DFT results

(100) orthorhombic CaZnO2 surface [Pnma], top layer O, then CaZn, from the bulk band edges / r2SCAN meta-GGA / surface electron affinity (EA) 4.42 eV
(100) elpasolite Rb2KBiF6 surface, top layer F, then 2 Rb, from the bulk band edges / r2SCAN meta-GGA / surface electron affinity (EA) 0.67 eV
(010) orthorhombic C2H2AgClN2S2 surface [P2_12_12_1], top layer H (out of NH), then Cl, S, AgC, N (out of NH) and C, from the bulk band edges / HSE06 hybrid DFT / surface electron affinity (EA) 2.73 eV
(10-2) monoclinic CuNb3O8 surface [P2_1/c], top layer O, then CuO, from the bulk band edges / r2SCAN meta-GGA / surface electron affinity (EA) 5.59 eV
(010) monoclinic La2MnNiO6 surface [P2_1/c], 5.4 Å film / r²SCAN+rVV10 / surface electron affinity (EA) 4.67 eV
shimazakiite-4O (calcium pyroborate), (100)-oriented surface, top layer CaO2 (out of Ca2BO4), then B, half a plane of O, BO (out of Ca2BO4), Ca2O3 (out of Ca2BO4), B, half a plane of O, CaBO2 (out of Ca2BO4) and Ca2BO4, from the bulk band edges / r2SCAN meta-GGA / surface electron affinity (EA) 0.41 eV
orthorhombic Ga2TeSe [Pnma], two-dimensional (2D) nanosheet, 1 layer / rVV10 / surface electron affinity (EA) 4.31 eV
(111) tavorite vanadium fluorophosphate surface, top layer OF, then F (out of OF) and PO, from the bulk band edges / r²SCAN+U / surface electron affinity (EA) 7.64 eV